alpha-As2Te3 (C2/m) / r²SCAN+rVV10 / volume of the conventional unit cell (20 atoms) 585.8 Å³
B2 titanium monoaluminide (Pm-3m, no. 221) / MEAM (force field) / volume of the conventional unit cell 33.80 Å³ / number of formula units Z 1